r2SCAN+rVV10 gives La6As2PS3 [#12] an elastic constant C11 of 176 GPa, an elastic constant C12 of 28.3 GPa, an elastic constant C13 of 31.8 GPa, an elastic constant C22 of 140 GPa, an elastic constant C23 of 74.3 GPa and an elastic constant C33 of 132 GPa.